Al₃Zr₂C₄ (space group P6₃/mmc, #194) was studied in r²SCAN (remark: has imaginary modes; without LO-TO splitting), where its highest-frequency Γ mode without LO–TO splitting equals 790 cm-1.
Within EAM (force field), Cu₂Ta₃ (space group I4/mmm, #139) (remark: without LO-TO splitting) is found to have a highest-frequency Γ mode without LO–TO splitting of 194 cm-1.
ZnMnS2 (space group P3m1) was studied in r²SCAN (remark: without LO-TO splitting), where its highest-frequency Γ mode without LO–TO splitting equals 317 cm-1.
Within r²SCAN, HfCuSiAs (space group P4/nmm) (remark: without LO-TO splitting) is found to have a highest-frequency Γ mode without LO–TO splitting of 321 cm-1.
Within r²SCAN, ZrB₂C (space group R3̄m, #166) (remark: without LO-TO splitting) is found to have a highest-frequency Γ mode without LO–TO splitting of 1355 cm-1.
Ag2CdSiS4 (space group Pmn21) (-0.8% biaxial strain in the (010) plane) was studied in GGA-PBEsol (remark: without LO-TO splitting), where its highest-frequency Γ mode without LO–TO splitting equals 515 cm-1.
Sc₂AsTe (space group P6₃/mmc, #194) was studied in r²SCAN (remark: without LO-TO splitting), where its highest-frequency Γ mode without LO–TO splitting equals 263 cm-1.
Cu₃AsTe₂Se₂ (space group C2, #5) (ε_[001] = +3%, uniaxial) was studied in GGA-PBEsol (remark: without LO-TO splitting), where its highest-frequency Γ mode without LO–TO splitting equals 217 cm-1.
Within PET-OMat-S (machine-learned potential), V₇Ge (space group Pm3̄, #200) (remark: without LO-TO splitting) is found to have a highest-frequency Γ mode without LO–TO splitting of 300 cm-1.
Within GGA-PBEsol, ZrSc₄N₅ (space group I4/m, #87) (remark: without LO-TO splitting) is found to have a highest-frequency Γ mode without LO–TO splitting of 575 cm-1.
ZnHg₃S₂Te₂ (space group Pmm2, #25) (+2.4% biaxial strain in (001), no Poisson relaxation) was studied in r²SCAN (remark: without LO-TO splitting), where its highest-frequency Γ mode without LO–TO splitting equals 235 cm-1.
SiSn (space group P6₃mc, #186) (biaxially strained by +3% in the (0001) plane) was studied in GFN1-xTB (tight binding) (remark: without LO-TO splitting), where its highest-frequency Γ mode without LO–TO splitting equals 340 cm-1.
Within GGA-PBEsol, CuHg2InS4 (space group Cm) (on the lattice of CuHg2InSe4) (remark: without LO-TO splitting) is found to have a highest-frequency Γ mode without LO–TO splitting of 256 cm-1.
Within MACE-MPA-0 (machine-learned potential), Cd₂CuTi₂Zr (space group I4/mmm, #139) (in the ZrTi₂CuIn₂ lattice) (remark: without LO-TO splitting) is found to have a highest-frequency Γ mode without LO–TO splitting of 194 cm-1.
Within SOGGA, AuPdCa₂ (space group Fm3̄m, #225) (biaxially strained by -0.5% in the (110) plane) (remark: without LO-TO splitting) is found to have a highest-frequency Γ mode without LO–TO splitting of 222 cm-1.
PtZrSr₂O₆ (space group I4/m, #87) was studied in GGA-PBEsol (remark: without LO-TO splitting), where its highest-frequency Γ mode without LO–TO splitting equals 806 cm-1.
Cs2H2P2O7 (space group C2/c) was studied in r²SCAN (remark: without LO-TO splitting), where its highest-frequency Γ mode without LO–TO splitting equals 2687 cm-1.
Ba₃SSe₂ (space group Immm, #71) was studied in GGA-PBEsol (remark: without LO-TO splitting), where its highest-frequency Γ mode without LO–TO splitting equals 177 cm-1.
Mo₄TaNb (space group Cmm2, #35) was studied in SevenNet-l3i5 (machine-learned potential) (remark: without LO-TO splitting), where its highest-frequency Γ mode without LO–TO splitting equals 223 cm-1.
Within r²SCAN, La₈O₈Te₃Se (space group P4/mmm, #123) (remark: without LO-TO splitting) is found to have a highest-frequency Γ mode without LO–TO splitting of 529 cm-1.
Within r2SCAN+U+rVV10, InVSbF6 (space group P3) (remark: without LO-TO splitting) is found to have a highest-frequency Γ mode without LO–TO splitting of 465 cm-1.
Cs₂PoI₆ (space group I4/m, #87) (biaxially strained by +3% in the (001) plane) was studied in GGA-PBEsol (remark: without LO-TO splitting), where its highest-frequency Γ mode without LO–TO splitting equals 140 cm-1.
Within GGA-PBEsol, MoZrN₂ (space group Pmmn, #59) (remark: without LO-TO splitting) is found to have a highest-frequency Γ mode without LO–TO splitting of 580 cm-1.
Within rVV10, CH7F5N6O2S (space group P-1) (at 3 GPa) (remark: without LO-TO splitting) is found to have a highest-frequency Γ mode without LO–TO splitting of 3579 cm-1.